Crystal	Symmetry	System	Functional	Result
PdF2-type cobalt(II) fluoride	-	tetrahedral spin order	DFT-PBEsol	mean nearest-neighbour (NN) spacing 2.030 Å
Hf2Pt2AlSb	I-42d	-	DFT-PBEsol	minimum optical phonon frequency ω_min at the Γ point (imaginary modes negative) 94.15 cm^-1